A (110) slab of lead-tin yellow type I (Pb$_{2}$SnO$_{4}$) (P4$_{2}$/mbc) was studied in DFT (r2SCAN), where its surface ionization potential (IP) equals 4.96 eV. The (101) surface of CaZnF4 (I41/a) (ending in F over Ca, from the bulk band edges) was studied in hybrid DFT (HSE06), where its surface ionization potential (IP) equals 8.54 eV. A (11$\bar{2}$0) slab of Zn$_{2}$TeSe (R3m) was studied in r2SCAN+rVV10, where its surface ionization potential (IP) equals 5.53 eV. A slab model of the (001) surface of TlCO2H (slab thickness of about 9 Å) was studied in hybrid DFT (HSE06), where its ionization potential (IP) equals 6.97 eV. The (001) surface of In2AsP (P-4m2) (ending in half a plane of In over As, from the bulk band edges) was studied in r2SCAN+rVV10, where its surface ionization potential (IP) equals 4.78 eV. A (010) slab of Al$_{2}$CuSe$_{3}$I (Cm) (slab thickness = 5.8 Å) was studied in DFT (r2SCAN), where its surface ionization potential (IP) equals 5.04 eV. Within DFT (r2SCAN), the (110) surface of Tl2TiO3 (P21/m) is found to have a surface ionization potential (IP) of 4.68 eV. Within DFT (r2SCAN), a (001) slab of Y$_{15}$LaO$_{24}$ (C2) (terminated by YO$_{3}$ over LaY, from the bulk band edges) is found to have a surface ionization potential (IP) of 4.82 eV. A (010) slab of LaAcS$_{4}$ (Cm) (slab thickness = 10.3 Å) was studied in HISS+SOC, where its surface ionization potential (IP) equals 5.66 eV. Within hybrid DFT (HSE06), a (001) slab of ZnN$_{4}$H$_{8}$Te (P2$_{1}$) (terminated by H over H (out of HTe), NH (out of N$_{2}$H$_{3}$), N, half a plane of H, NH$_{2}$ (out of N$_{2}$H$_{3}$), H, Te (out of HTe) and Zn, from the bulk band edges) is found to have a surface ionization potential (IP) of 4.65 eV. Within DFT (r2SCAN), the (10-10) surface of CsNO3 (P31) (ending in O over O, O and 2 N, from the bulk band edges) is found to have a surface ionization potential (IP) of 6.34 eV. Within r2SCAN+rVV10, the (11-2) surface plane of BaCuTaS4 (barium copper tantalum sulfide) (P21/m, no. 11) (outermost layer CuS, subsurface BaS, from the bulk band edges) is found to have a surface ionization potential (IP) of 5.15 eV.